First-principles data

## BiHfGe2O8 (I-4m2, #119)
r²SCAN results
interband contribution to ε2 at 0.5 eV: 0.00
interband contribution to ε2 at 0.75 eV: 0.00
interband contribution to ε2 at 1 eV: 0.00
interband contribution to ε2 at 1.25 eV: 0.00
interband contribution to ε2 at 1.5 eV: 0.06
interband contribution to ε2 at 2 eV: 1.3

## Rb2WI2Br4 (I4/mmm, #139)
r2SCAN+U+rVV10 results
electric field gradient Vzz at Rb: 1.80 ×10²¹ V/m²
asymmetry parameter η of the Rb EFG tensor: 0.00
absolute value of eQV_zz/h at the rubidium nucleus: 5.82 MHz
highest ν_NQR(Rb): 2.91 MHz
electric field gradient Vzz at W: -23.8 ×10²¹ V/m²
asymmetry parameter η of the W EFG tensor: 0.00

## NbMo (Cmmm, #65)
r²SCAN results
electric field gradient Vzz at Nb: 2.68 ×10²¹ V/m²
asymmetry parameter η of the Nb EFG tensor: 0.53
absolute value of eQV_zz/h at the niobium nucleus: 20.8 MHz
highest ν_NQR(Nb): 3.38 MHz
electric field gradient Vzz at Mo: -2.52 ×10²¹ V/m²
asymmetry parameter η of the Mo EFG tensor: 0.33

## K2MgTiSi2 (P-4m2), start: HSE06
GW (G₀W₀@HSE06) results
theoretical Eg: 0.80 eV

## CH3KN2O (Pbca, #61)
r2SCAN+rVV10 results
bulk modulus K: 25 GPa

## Bi2Se2S (R-3m, #166)
HSE06 + SOC results
intrinsic carrier concentration ni at T = 300 K: 7.6e+16 cm⁻³
intrinsic carrier concentration ni at T = 600 K: 1.2e+18 cm⁻³
intrinsic carrier concentration ni at T = 900 K: 5.6e+18 cm⁻³

## Mg2ZrIr2 (Cmmm, #65)
r²SCAN results
volume: 18.6 Å³/atom

## NaCu3TiSe4 (P-43m, #215)
HSE06 results
strongest IR peak position in HSE06: 361 cm-1
IR intensity of the strongest mode (HSE06): 525 km/mol per formula unit
total IR intensity per unit volume (HSE06): 4.16 km/mol per Å³
HSE06-calculated ratio of the strongest infrared line's strength to the summed strength of all lines: 61 %
ω_max(Γ) in HSE06 without LO-TO splitting: 361 cm-1